Task: estimate the r²SCAN+SOC result for free carriers (electrons) in ZnAlAsSe (space group R3m, #160).
Answer: highest power factor over relaxation time (with a coefficient of at least 100 microvolt per K, 300 K) 1.5 ×10¹⁰ W/(m K² s) and highest power factor over relaxation time (with a coefficient of at least 100 microvolt per K, 600 K) 4.6 ×10¹⁰ W/(m K² s)

Task: estimate the r²SCAN+SOC result for hole-type charge carriers in ThGa₂ (space group I4₁/amd, #141) (remark: The undoped crystal's own electrons and holes change the coefficient by 10 μV/K or more up to 10²⁰ per cm³ at 300 K, up to 10²⁰ at 600 K and up to 10²¹ at 900 K, and the second set's often at heavier doping and lower temperature too. Those values hang on the overlap, and on giving electrons and holes the same relaxation time. r2SCAN can close a real gap. HSE06 gives these bands no gap).
Answer: highest power factor over relaxation time (300 K) 37 ×10¹⁰ W/(m K² s), highest power factor over relaxation time (600 K) 59 ×10¹⁰ W/(m K² s) and highest power factor over relaxation time (900 K) 57 ×10¹⁰ W/(m K² s)

Task: estimate the r²SCAN+SOC result for free carriers (electrons) in ThTa₂O₇ (space group C2/m, #12).
Answer: highest power factor over relaxation time (300 K) 9.0 ×10¹⁰ W/(m K² s), highest power factor over relaxation time (600 K) 18 ×10¹⁰ W/(m K² s) and highest power factor over relaxation time (900 K) 25 ×10¹⁰ W/(m K² s)

Task: estimate the HSE06+SOC result for hole-type charge carriers in YCuZnAs₂ (space group P3m1, #156).
Answer: highest power factor over relaxation time (with a coefficient of at least 100 microvolt per K, 300 K) 3.9 ×10¹⁰ W/(m K² s), highest power factor over relaxation time (with a coefficient of at least 100 microvolt per K, 600 K) 16 ×10¹⁰ W/(m K² s) and highest power factor over relaxation time (with a coefficient of at least 100 microvolt per K, 900 K) 37 ×10¹⁰ W/(m K² s)

Q: What does HSE06+SOC give for free carriers (electrons) in TiSn₉O₂₀ (space group C2/m, #12)?
A: The highest power factor over relaxation time (300 K) is 2.2 ×10¹⁰ W/(m K² s), the highest power factor over relaxation time (600 K) is 6.7 ×10¹⁰ W/(m K² s) and the highest power factor over relaxation time (900 K) is 12 ×10¹⁰ W/(m K² s).

Q: What does r²SCAN+SOC give for holes in HgCd4O5 (space group C2/m) (remark: The undoped crystal's own electrons and holes change the coefficient by 10 μV/K or more up to 10²¹ per cm³ at 300 K, up to 10²¹ at 600 K and up to 10²¹ at 900 K, and the second set's often at heavier doping and lower temperature too. Those values hang on the overlap, and on giving electrons and holes the same relaxation time. r2SCAN can close a real gap)?
A: The highest power factor over relaxation time (300 K) is 48 ×10¹⁰ W/(m K² s), the highest power factor over relaxation time (600 K) is 61 ×10¹⁰ W/(m K² s) and the highest power factor over relaxation time (900 K) is 53 ×10¹⁰ W/(m K² s).

Task: estimate the r²SCAN+SOC result for electrons in AgSeF5 (space group Cc).
Answer: highest power factor over relaxation time (300 K) 9.8 ×10¹⁰ W/(m K² s), highest power factor over relaxation time (600 K) 20 ×10¹⁰ W/(m K² s) and highest power factor over relaxation time (900 K) 26 ×10¹⁰ W/(m K² s)

Q: What does r²SCAN+SOC give for free carriers (electrons) in CuNbF₆ (space group Fm3̄m, #225) (remark: The undoped crystal's own electrons and holes change the coefficient by 10 μV/K or more up to 10²⁰ per cm³ at 600 K and up to 10²¹ at 900 K, and the second set's often at heavier doping and lower temperature too. Those values, of which some even have their sign reversed, hang on the gap, and on giving electrons and holes the same relaxation time. r2SCAN usually makes a gap too narrow. HSE06 gives these bands a gap of 1.89 eV; The electrons are so heavy that they may hop rather than move in bands, which the calculation assumes)?
A: The highest power factor over relaxation time (300 K) is 10 ×10¹⁰ W/(m K² s), the highest power factor over relaxation time (600 K) is 7.0 ×10¹⁰ W/(m K² s) and the highest power factor over relaxation time (900 K) is 2.7 ×10¹⁰ W/(m K² s).